We ran DFT (r2SCAN) on HfTa$_{3}$Ga$_{2}$ in P4/mmm and found that its unit-cell volume (6 atoms) is 104.9 Å³.

When Au$_{2}$GeSe$_{2}$Te in Imm2 is calculated with DFT (LDA), the cell volume V is 310.1 Å³ and the number of atoms in the cell is 12.

When Y$_{2}$Ir$_{7}$ in P6$_{3}$/mmc is calculated with DFT (r2SCAN), the conventional cell volume (36 atoms) is 626.8 Å³.

When Mg$_{2}$CdHgTe$_{2}$Se$_{2}$ in P1 is calculated with DFT (r2SCAN), the unit cell volume is 247.4 Å³ and the number of atoms in the cell is 8.